crystal  symmetry  functional  S_vib(50 K) [J/(mol K)]  S_vib(100 K) [J/(mol K)]  S_vib(200 K) [J/(mol K)]  S_vib(298 K) [J/(mol K)]  S_vib(600 K) [J/(mol K)]  S_vib(1000 K) [J/(mol K)]  measured
Ca3PtO6  R-3  r²SCAN  11  44  128  200  354  477  -
In2Ti2O7  C2/m  r²SCAN  14  55  143  219  382  515  -
Cu3MnSe4  I-42m  r²SCAN  52.0  126.4  237.6  312.0  448.0  548.8  -
AgPb2Br5  C2/c  r2SCAN+rVV10  105.6  214.4  344.0  421.6  560.0  661.6  -
orthorhombic Bi2Se3  Pnma  r2SCAN+rVV10  46.0  104.5  181.5  229.5  315.5  379.0  Bi2Se3 (R-3m): standard entropy = 57.3 cal/(mol K) (298 K)
HfF4  P2_1/c  r²SCAN  6.0  25.0  69.5  107.0  185.5  247.0  HfF4 (monoclinic, C2/c): standard entropy = 27 cal/(mol K) (298 K)
NdGa3(BO3)4  R32  r²SCAN  16  64  182  292  550  778  -
FeSbSe  P21/c  r²SCAN  5.1  23.4  59.7  86.1  135.9  173.7  -
BaIr2O6  R3  r²SCAN  18.9  54.9  126.0  188.1  322.2  432.0  -
HoMoO4Cl  C2/m  r²SCAN  17.5  55.3  123.2  174.3  280.0  364.7  -
Li2Sn(OH)6·2H2O  P2_1/c  r2SCAN+rVV10  13  50  143  231  449  653  -
Sn(SCN)F  Pnma  r2SCAN+rVV10  24.0  59.0  112.5  150.5  225.0  284.0  -